Computed values

r2SCAN gives TiRu3Ga2 (P4/mmm) a ΔE_hull of 34 meV atom⁻¹, a cohesion energy of 5.43 eV per atom, an electronic density of states at the Fermi level N(EF) of 0.65 per eV per atom, a band value of the electronic specific heat coefficient of 9.18 mJ/(mol K²) and a volumetric mass density of 9.85 g/cm3.
r2SCAN predicts that Sr3Ga3Ge2TaO14 (P321) has a phonon entropy Sph(50 K) of 39 J/(mol K), a phonon entropy Sph(100 K) of 138 J/(mol K), a phonon entropy Sph(200 K) of 329 J/(mol K), a phonon entropy Sph(298 K) of 488 J/(mol K), a phonon entropy Sph(600 K) of 828 J/(mol K) and a phonon entropy Sph(1000 K) of 1106 J/(mol K).